First-principles data

Q: What does DFT (r2SCAN) give for Ca2CoIr3Ge4 (P-4m2) (remark: metallic, and in good metals electrons carry most of the heat)?
A: The K/G is 3.33, the longitudinal wave speed c_L is 4.39 km s⁻¹, the v_t is 2.03 km s⁻¹, the v_m is 2.29 km s⁻¹, the θ_Debye is 262 K and the minimal lattice thermal conductivity (k_min) is 0.70 W/(m·K).

Q: What does MACE-MPA-0 (machine-learned potential) give for MgCd3STe3 (Pm)?
A: The E_form is -0.62 eV atom⁻¹.

Task: estimate the DFT (r2SCAN) result for Eu3Ta2N6 (I4/mmm).
Answer: N(E_F) including spin-orbit coupling 0.87 per eV per atom

Task: estimate the DFT (r2SCAN) result for Ti3Ir3Ge2Si (P-62m).
Answer: Ti 3d PDOS per atom integrated over occupied states 2.9, Ti 3d-band center vs. E_F (occupied states) -2.29 eV, Ir 5d PDOS per atom integrated over occupied states 8.0, Ir 5d-band center vs. E_F (occupied states) -3.80 eV, Ge 4s PDOS per atom integrated over occupied states 1.3 and Ge 4s-band center vs. E_F (occupied states) -10.12 eV

Q: What does DFT (r2SCAN) give for langbeinite-type Rb2Cd2Be3F12?
A: The average Rb Bader charge is 0.93 e, the average Cd Bader charge is 1.55 e, the average Be Bader charge is 1.78 e and the average F Bader charge is -0.86 e.

Q: What does DFT (r2SCAN) give for the TiB(101) surface (Pnma)?
A: The surface energy γ is 3.04 J/m^2.

Task: estimate the DFT (r2SCAN) result for PbZrO3 (Pnma).
Answer: splitting of the top two valence bands 0.00 eV

Q: What does DFT (r2SCAN) give for Rh5GaB2 (Immm)?
A: The plasma frequency is 4.05 eV, the rms Fermi velocity ⟨v_F²⟩^(1/2) is 3.44 ×10⁵ m/s, the bulk resistivity × electron mean free path is 11.2 ×10⁻¹⁶ Ω m², the lowest free-carrier plasma energy is 3.06 eV, the largest intraband plasma frequency is 5.47 eV and the resistivity–mean free path product along the best axis is 6.44 ×10⁻¹⁶ Ω m².

Q: What does MACE-MPA-0 (machine-learned potential) give for RhCu4 (I4/m)?
A: The isotropic shear modulus μ (Hill approximation) is 51.73 GPa, the Hill Young's modulus E_H is 139.4 GPa, the elastic stiffness constant C11 is 208.6 GPa, the elastic stiffness constant C12 is 116.5 GPa, the elastic stiffness constant C13 is 134.0 GPa and the elastic stiffness constant C33 is 183.6 GPa.

Task: estimate the r2SCAN+rVV10 with HSE06 band edges result for the O_I defect in TaTe4I (P-1) (remark: further charges may be stable).
Answer: ε(+/-) − E_v 0.09 eV and E_c − ε(+/-) 0.59 eV

Q: What does r2SCAN+rVV10 give for C13H14ClN5 (P-1)?
A: The stiffness coefficient c45 is -2.1 GPa, the stiffness coefficient c46 is 1.6 GPa and the stiffness coefficient c56 is -1.6 GPa.

Task: estimate the r2SCAN+rVV10 result for C12H10CuN6O3 (P-1).
Answer: EFG tensor eigenvalue V_zz for Cu -8.59 ×10²¹ V/m², η of the EFG at Cu 0.31, magnitude of the Cu quadrupole coupling constant 45.7 MHz and highest ν_NQR(Cu) 23.2 MHz

Q: What does DFT (r2SCAN) give for Lu2Cu(SO4)2(TeO3)2 (P-1) (at 300 K)?
A: The median free path of the heat carriers is 24 nm, the median speed of heat-carrying phonons is 2.2 km s⁻¹ and the median lifetime of heat-carrying phonons is 9.8 ps.

Q: What does r2SCAN+D3(BJ)-ATM give for the neutral Na_i defect in Cs2NaTlF6 (Fm-3m) (40-atom cell) (remark: doubtful)?
A: The total spin magnetic moment of the cell is 0.926 μ_B and the largest local spin magnetic moment μ_spin is 0.114 μ_B.

Q: What does DFT (r2SCAN) give for MgMn2S4 (Imma)?
A: The average Mg Bader charge is 1.70 e, the average Mn Bader charge is 1.34 e and the average S Bader charge is -1.09 e.

Task: estimate the DFT (LDA) result for LaAgO (P4/nmm).
Answer: average volume per atom 19.9 A^3/atom